Computed values

formula  space group  theory  result
C11H10BF2IN2  P-1  r²SCAN+rVV10 shifted to the HSE06 gap  refractive index at 589 nm (at 25° from a) 1.65; refractive index at 589 nm (at 17° from b) 1.94; refractive index at 589 nm (at 36° from c) 3.37
Li4 S8 Sn3  R-3m, No. 166  r²SCAN shifted to the HSE06 gap  refractive index at 589 nm (across c) 2.59; refractive index at 589 nm (along c) 2.44
C8H10N2O2  P21  r²SCAN+rVV10 shifted to the HSE06 gap  refractive index at 589 nm (along b) 1.62; refractive index at 589 nm (nearly perpendicular to the bc plane) 1.79; refractive index at 589 nm (at 7° from c) 1.86
Ac1 I1 Se1  P4/nmm, No. 129  r²SCAN+rVV10 shifted to the HSE06 gap  refractive index at 589 nm (across c) 2.43; refractive index at 589 nm (along c) 2.35